Computed values

According to r2SCAN meta-GGA, MnLi2TeO6 (space group P-31c, trigonal) has a volume of the unit cell (20 atoms) of 205.8 Å³.
According to r2SCAN+D4, YNiC2 (space group Amm2) has a cell volume (8 atoms) of 96.08 Å³.
According to MACE-MPA-0 (a learned potential that was trained on PBE), at its own relaxed structure and not DFT's, CsCl-type RhY has a unit cell volume of 40.70 Å³ and a number of formula units Z of 1.
According to MACE-MPA-0 (machine-learned potential), Co3ScB2 (space group P6/mmm, hexagonal) has a volume of the unit cell of 60.84 Å³, a number of atoms in the cell of 6 and a volume per atom of 10.14 Å³.